3R-AgInO2, Li replacing Ag (LiAg), 1 in 7 / mBEEF (remark: doubtful: it includes the strain energy of another functional's geometry) / energy of substitution: -2.34 eV
Sr2SiO4 (I4/mmm) / HISS / lowest zone-centre optic mode frequency (negative when imaginary): 152.7 cm-1
Pt8Ni2ZnHg (I4/mmm) / PBEsol+DMFT / maximum long-time d-shell magnetic moment in the paramagnetic phase: 0.446 μ_B / maximum instantaneous local moment of a d shell: 1.091 μ_B / quasiparticle mass enhancement: 1.410
K6Au2ICl3 (C2/m) / r2SCAN+rVV10 / average QTAIM atomic volume of K: 21.8 Å^3 / average QTAIM atomic volume of Au: 50.2 Å^3 / average QTAIM atomic volume of I: 56.2 Å^3 / average QTAIM atomic volume of Cl: 40.3 Å^3
LiAlSiS4 (Pc) / HSE06 / computed lowest direct bandgap: 3.71 eV
Tl2YNpO6 (Fm-3m) / r2SCAN / energy separation between the two highest valence bands: 0.64 eV
BeHg3TeS3 (R3m) / HSE06 / enthalpy of formation: -0.38 eV/atom
CdAlInO4 (Imma) / PBEsol / polycrystalline transverse sound velocity: 3.078 km s⁻¹ / Debye temperature from elastic constants: 447.9 K
Mg(AsF6)2 (P-1), holes / HSE06 + spin-orbit coupling (remark: The holes are so heavy that they may hop rather than move in bands, which the calculation assumes) / max. power factor/τ (T = 300 K): 6.3 ×10¹⁰ W/(m K² s) / max. power factor/τ (T = 600 K): 6.2 ×10¹⁰ W/(m K² s) / max. power factor/τ (T = 900 K): 5.5 ×10¹⁰ W/(m K² s)
Ag2CdSiTe2Se2 (C2), conduction electrons / r2SCAN + spin-orbit coupling (remark: The undoped crystal's own electrons and holes change the coefficient by 10 μV/K or more up to 10¹⁸ per cm³ at 900 K, and the second set's often at heavier doping and lower temperature too. Those values hang on the gap, and on giving electrons and holes the same relaxation time. r2SCAN usually makes a gap too narrow. HSE06 gives these bands a gap of 1.18 eV) / absolute Seebeck coefficient S(T = 900 K) at doping level N = 1e+18 cm⁻³: -356 μV K⁻¹ / absolute Seebeck coefficient S(T = 900 K) at doping level N = 1e+19 cm⁻³: -202 μV K⁻¹ / absolute Seebeck coefficient S(T = 900 K) at doping level N = 1e+20 cm⁻³: -108 μV K⁻¹
IrSi2 (Cmce) / r2SCAN / C11: 343 GPa / C12: 153 GPa / C13: 154 GPa / C22: 333 GPa / C23: 154 GPa / C33: 332 GPa
L12 MgAg3 (Pm-3m), (111) surface / r2SCAN / surface energy per unit area: 0.93 J m⁻²